Simulation summary

- ThRhSb (space group F-43m): r2SCAN+rVV10 and r2SCAN effective LO phonon energy ħω_LO 19 meV